YbTe (Fm-3m) / PET-OMat, harmonic, on a structure that the potential relaxed and DFT didn't (remark: without LO-TO splitting) / highest Γ-point phonon frequency: 146 cm⁻¹ [experiment: zone-centre TO phonon 98 cm⁻¹ (IR)]
GaAlO3 (No. 155), at 600 K / r2SCAN / κ_L,a: 6.5 W m⁻¹ K⁻¹ / lattice contribution to the b-axis thermal conductivity: 6.5 W m⁻¹ K⁻¹ / lattice thermal conductivity κ_l in the c direction: 7.4 W m⁻¹ K⁻¹
Ta3W2Mo3 (No. 47) / EAM (force field) / lowest optical phonon frequency at Γ (imaginary shown as negative): 103.3 cm⁻¹
MgSn2O3 (No. 62), O self-interstitial, in the growth that favours it most / r2SCAN with HSE06 band edges (remark: further charges may be stable) / ΔH_f (E_F = E_VBM + E_g/2): 0.87 eV
SrBe2AsP (No. 107) / r2SCAN / calculated minimum vertical gap between the valence and conduction bands: 1.07 eV
HfTi2Mn (No. 71), (0 1 1) surface, outermost layer Ti, subsurface Mn and, on the other side, outermost layer Hf, subsurface Ti / r2SCAN / mean specific surface energy: 2.35 J/m2 / mean tensile surface stress τ (in-plane average): 2.1 N/m
La2NiAl6Si4 (No. 166) / r2SCAN / bulk modulus K: 86 GPa
FePd5 (No. 65) / r2SCAN / formation energy per atom: -0.14 eV/atom
NbNi2TeSe2 (No. 11) / r2SCAN+rVV10 / ⟨V_Bader⟩(Ni): 12.3 Å³ / ⟨V_Bader⟩(Nb): 13.4 Å³ / ⟨V_Bader⟩(Te): 31.6 Å³ / ⟨V_Bader⟩(Se): 26.8 Å³
Ni2ScAsO6 (No. 146) / HSE06 / largest sphere-integrated Ni moment magnitude: 1.70 μ_B
BiSb (No. 160) / r2SCAN+rVV10, quasi-harmonic to first order / mean linear CTE (300–1000 K, r2SCAN): 12.2 ×10⁻⁶ K⁻¹ / constant-volume thermal pressure coefficient at 300 K from the r2SCAN functional: 1.20 MPa/K / thermodynamic Grüneisen parameter at 300 K calculated using r²SCAN with van der Waals interactions: 0.981 / direction-averaged linear expansion coefficient α_L(300 K) computed with the r2SCAN functional: 12.2 ×10⁻⁶ K⁻¹
Ir4Mg3Si (No. 139), on the lattice of Ir4Zn3Si / HSE06 / c33: 375.8 GPa / c44: 133.9 GPa / ν (Hill average): 0.268 / polycrystalline longitudinal sound velocity: 5.525 km/s / v_t (polycrystal): 3.109 km/s / θ_D from the mean sound velocity: 435.0 K